DFT results

r2SCAN gives Ba$_{2}$AuZn$_{3}$In$_{4}$ (space group P-4m2) a DOS at the Fermi level (SOC included) of 0.46 per eV per atom.